Computed values

Crystal & Symmetry & Theory & Result \\
\hline
calcium silicon nitride (CaSiN2) & No. 122 & r²SCAN & electron DOS effective mass 6.1 m₀; electron effective density of states (Nc) at 300 K 3.8e+20 per cm³; energy distance from the lowest conduction band to the next 0.51 eV; m_h 1.7 m₀; density-of-states mass m_d* for holes 3.5 m₀; N_v at 300 K 1.7e+20 per cm³ \\
Tl2HgNpI6 & No. 146 & r²SCAN+rVV10 & electron DOS effective mass 11 m₀; electron effective density of states (Nc) at 300 K 8.9e+20 per cm³; energy difference from the first conduction band to the next with the same spin 0.01 eV; E_CBM(opposite spin) − E_CBM 0.78 eV; m_h 1.7 m₀; density-of-states mass m_d* for holes 0.88 m₀ \\
Ba2BN2Br & No. 166 & r²SCAN+rVV10 & electron DOS effective mass 0.41 m₀; electron effective density of states (Nc) at 300 K 6.5e+18 per cm³; energy distance from the lowest conduction band to the next 1.28 eV; m_h 4.9 m₀; density-of-states mass m_d* for holes 11 m₀; N_v at 300 K 9.4e+20 per cm³ \\